r²SCAN gives Ir3Zn [C2/m] a NN Ir–Zn separation of 2.66 Å and a nearest-neighbour Ir–Ir distance of 2.68 Å.
r2SCAN+rVV10 gives Rb2Tl2SnBr6 [C2/m] a NN Sn–Br separation of 2.99 Å, a NN Tl–Br separation of 3.26 Å and a NN Rb–Br separation of 3.37 Å.
r2SCAN+rVV10 gives KHgSbTe3 [Cmc21] a NN Hg–Te separation of 2.79 Å, a NN Sb–Te separation of 2.92 Å and a NN K–Te separation of 3.56 Å.
r2SCAN+rVV10 predicts that In3SnI5 [P21/c] has a NN Sn–I separation of 3.04 Å, a NN In–I separation of 3.33 Å and a nearest-neighbour In–In distance of 3.40 Å.
r2SCAN+U gives Ca2FePdO6 [C2/m] a NN Fe–O separation of 1.93 Å, a NN Pd–O separation of 1.99 Å and a NN Ca–O separation of 2.29 Å.
r2SCAN+U predicts that Mn15O28 [P-1] has a NN Mn–O separation of 1.85 Å.
r²SCAN predicts that Ca6PN2Br3 [C2/m] has a NN Ca–N separation of 2.49 Å, a NN Ca–P separation of 2.76 Å and a NN Ca–Br separation of 2.99 Å.
r2SCAN+rVV10 predicts that K2NaBiBr6 [P21/c] has a NN Bi–Br separation of 2.86 Å, a NN Na–Br separation of 2.89 Å and a NN K–Br separation of 3.25 Å.
r²SCAN predicts that La6Sb4O12Se3 [Fd-3m] has a NN Sb–O separation of 2.02 Å, a NN La–O separation of 2.40 Å, a NN La–Se separation of 3.09 Å and a NN Sb–Se separation of 3.41 Å.
r²SCAN predicts that LiSr2AlSi2 [Ibam] has a NN Al–Si separation of 2.60 Å, a NN Li–Si separation of 2.74 Å and a NN Li–Sr separation of 3.20 Å.
r2SCAN+U predicts that BaMn2V2O8 [I41/acd] has a NN V–O separation of 1.70 Å, a NN Mn–O separation of 2.13 Å and a NN Ba–O separation of 2.78 Å.
r²SCAN predicts that TiWB2 [Pmc21] has a nearest-neighbour B–B distance of 1.85 Å, a NN Ti–B separation of 2.31 Å and a NN W–B separation of 2.32 Å.
r²SCAN gives Sr2Ca6Mg [P-6m2] a NN Ca–Mg separation of 3.50 Å, a nearest-neighbour Ca–Ca distance of 3.70 Å and a nearest-neighbour Sr–Sr distance of 3.98 Å.
r2SCAN+rVV10 gives K2PuO2Cl4 [C2/m] a NN Pu–O separation of 1.74 Å, a NN Pu–Cl separation of 2.67 Å and a NN K–Cl separation of 3.18 Å.
r2SCAN+rVV10 gives GaSe2 [P-1] a NN Ga–Se separation of 2.34 Å.
r2SCAN+rVV10 gives CaAl6(SO4)4(OH)12 [R-3m] a NN H–O separation of 0.97 Å, a NN S–O separation of 1.46 Å, a NN Al–O separation of 1.85 Å and a NN Ca–O separation of 2.58 Å.
r²SCAN predicts that YbNiIn4 [Cmcm] has a NN Ni–In separation of 2.56 Å, a nearest-neighbour In–In distance of 2.95 Å and a NN Yb–In separation of 3.24 Å.
r²SCAN gives Cu2SiSe3 [Cc] a NN Si–Se separation of 2.26 Å and a NN Cu–Se separation of 2.38 Å.
r²SCAN gives Hf2Ni2Ir [P4/mbm] a nearest-neighbour Ni–Ni distance of 2.33 Å, a NN Hf–Ni separation of 2.50 Å and a NN Ni–Ir separation of 2.73 Å.
r2SCAN+rVV10 gives Sr2InN [P21/m] a NN Sr–N separation of 2.54 Å and a nearest-neighbour In–In distance of 3.05 Å.
r²SCAN gives Ag3Zn2Al6 [R-3m] a NN Zn–Al separation of 2.72 Å and a NN Ag–Al separation of 2.79 Å.
r²SCAN gives Ac2ScGaO6 [Fm-3m] a NN Ga–O separation of 1.96 Å, a NN Sc–O separation of 2.05 Å and a NN Ac–O separation of 2.84 Å.
r²SCAN gives Hf4NiCuP2 [Pm] a NN Ni–P separation of 2.28 Å, a NN Cu–P separation of 2.31 Å, a NN Hf–Ni separation of 2.66 Å and a NN Hf–P separation of 2.66 Å.
r²SCAN gives NaBeH3 [P21/c] a NN Be–H separation of 1.40 Å and a NN Na–H separation of 2.19 Å.
r²SCAN predicts that TlRhUS3 [Cmcm] has a NN Rh–S separation of 2.33 Å, a NN U–S separation of 2.67 Å and a NN Tl–S separation of 3.34 Å.
r²SCAN gives Sr3Pt2Sn7 [Cmmm] a NN Pt–Sn separation of 2.62 Å and a NN Sr–Sn separation of 3.36 Å.
r²SCAN gives Nb2P5 [Pnma] a nearest-neighbour P–P distance of 2.16 Å and a NN Nb–P separation of 2.51 Å.
r2SCAN+rVV10 predicts that CsNpZrTe5 [Pmma] has a NN Zr–Te separation of 2.89 Å, a NN Np–Te separation of 3.17 Å, a nearest-neighbour Te–Te distance of 3.17 Å and a NN Cs–Te separation of 3.91 Å.
r²SCAN gives Ti5CrMn4 [P4/mmm] a NN Ti–Mn separation of 2.60 Å and a NN Ti–Cr separation of 2.67 Å.
r²SCAN gives Rb2KReO4 [I-4] a NN Re–O separation of 1.82 Å, a NN K–O separation of 2.68 Å and a NN Rb–O separation of 2.82 Å.
r²SCAN gives MnIr6Ga5 [Immm] a NN Ir–Ga separation of 2.59 Å and a NN Mn–Ir separation of 2.65 Å.
r²SCAN predicts that ZrCo2Si2 [I4/mmm] has a NN Co–Si separation of 2.22 Å and a NN Zr–Si separation of 2.88 Å.